Simulation summary

Task: estimate the r2SCAN+rVV10 result for Rb2U2VSe6 [C2/m].
Answer: energy of formation -1.5 eV per atom

Task: estimate the HSE06 with spin–orbit coupling result for Li5Pt2H9 [No. 140].
Answer: undoped conductivity over relaxation time (a, 600 K) 0.0022 ×10¹⁸ per Ω m s, undoped conductivity over relaxation time (a, 900 K) 0.047 ×10¹⁸ per Ω m s, undoped conductivity over relaxation time (c, 600 K) 0.0043 ×10¹⁸ per Ω m s and undoped conductivity over relaxation time (c, 900 K) 0.089 ×10¹⁸ per Ω m s